Calculated properties

Q: What does r2SCAN+rVV10 give for Ba3Ce2UAs6 in No. 12?
A: The cell volume V (24 atoms) is 735.8 Å³.

Q: What does DFT-LDA give for Ba2SrY in No. 47?
A: The unit cell volume is 171.8 Å³, the number of formula units Z is 1 and the volume per atom is 42.94 Å³.